Calculated properties

r²SCAN run on Ca2Mn2NiSi3 [P4/nmm] finished: volume of the conventional unit cell = 286.4 Å³, number of atoms in the cell = 16, volume per atom = 17.90 Å³
r²SCAN run on W3Ti [Pmm2] finished: conventional cell volume = 129.1 Å³, number of atoms in the cell = 8
LDA run on SbSeI [C2/m] finished: unit cell volume (12 atoms) = 370.6 Å³
r2SCAN+rVV10 run on Li3OsBr8 [C222] finished: cell volume = 613.2 Å³, number of atoms in the cell = 24
rSCAN run on AlSn [P3m1] finished: unit cell volume = 89.75 Å³, number of formula units Z = 2, volume per atom = 22.44 Å³
r²SCAN run on Lu5Os3Ir8B2 [Amm2] finished: volume of the unit cell = 574.6 Å³, number of formula units Z = 2
r²SCAN run on Cs2Hg3C22 [Cmmm] finished: cell volume V (54 atoms) = 764.1 Å³
r2SCAN+rVV10 run on TiSn2PtTe8 [Cm] finished: unit cell volume = 703.1 Å³, number of atoms in the cell = 24
PBE run on Sr2ScNbO6 [P4/mmm] finished: volume of the unit cell = 136.4 Å³, number of atoms in the cell = 10
r²SCAN run on MoCo2Zn [Fm-3m] finished: unit cell volume (Z = 4) = 197.3 Å³
r2SCAN+rVV10 run on ordered Cs2Te1.5S1.5 [P21] finished: unit cell volume = 757.6 Å³, number of atoms in the cell = 20, volume per atom = 37.88 Å³
r²SCAN run on Cd3HgS3Te [Pc] finished: volume of the conventional unit cell = 443.6 Å³, number of formula units Z = 2
GAM run on ordered Hf2In0.5Al0.5 [Cmmm] finished: volume of the conventional unit cell (12 atoms) = 254.1 Å³, volume per atom = 21.18 Å³
PET-OMat-S (machine-learned potential) run on gray As [R-3m] finished: cell volume V (hexagonal axes) = 135.4 Å³, number of atoms in the cell = 6
PBE+D3 run on orthorhombic perovskite NaOsO3 finished: volume of the unit cell = 217.6 Å³, number of formula units Z = 4
r2SCAN+D3(BJ)-ATM run on Zr2TiS2Se4 [P3m1] finished: cell volume = 212.6 Å³, number of formula units Z = 1
r²SCAN run on Ag2Ga3Al6 [R-3m] finished: conventional cell volume (hexagonal axes, Z = 3) = 543.5 Å³
vdW-DF-cx run on ScAlO3 perovskite [Pnma] finished: unit cell volume (20 atoms) = 186.2 Å³, volume per atom = 9.310 Å³
r2SCAN+D3(BJ) run on InBiSe2Te [Cm] finished: unit-cell volume = 290.7 Å³, number of atoms in the cell = 10, volume per atom = 29.07 Å³
SevenNet-l3i5 (machine-learned potential) run on Sc2AgCuCl8 [P-4] finished: cell volume = 365.9 Å³, number of atoms in the cell = 12
PET-OMat-S (machine-learned potential) run on Li2AgAuPd2O4 [Pmm2] finished: volume of the conventional unit cell (20 atoms) = 257.4 Å³
r2SCAN+SOC run on Ti3Ga3Al2 [Pmmm] finished: volume of the unit cell (Z = 1) = 124.5 Å³
r²SCAN run on 4H-ZnS finished: unit cell volume = 156.5 Å³, number of atoms in the cell = 8, volume per atom = 19.56 Å³
PBEsol run on Sb2O2Se [Immm] finished: cell volume = 205.4 Å³, number of atoms in the cell = 10
HSE06+D3(BJ) run on NbS2H [R3m] finished: volume of the unit cell (hexagonal axes) = 167.9 Å³, number of atoms in the cell = 12
r²SCAN run on Mg2AlSbN4 [Pmn21] finished: unit cell volume = 200.6 Å³, number of formula units Z = 2
WC run on Ti6CN5 [P-3m1] finished: cell volume = 113.9 Å³, number of formula units Z = 1
r²SCAN run on ZnGa3Ge2As3Te [P-3m1] finished: unit cell volume = 478.2 Å³, number of atoms in the cell = 20, volume per atom = 23.91 Å³
PBE run on SrGa2O4 [P21/c] finished: cell volume (56 atoms) = 834.4 Å³
r²SCAN run on CoNi2Cu [P4/mmm] finished: unit cell volume (4 atoms) = 43.04 Å³
rSCAN run on MgScCu2 [Fm-3m] finished: volume of the unit cell (16 atoms) = 255.1 Å³, volume per atom = 15.95 Å³
LAK run on CrCl3 [C2/m] finished: cell volume = 370.4 Å³, number of formula units Z = 4, volume per atom = 23.15 Å³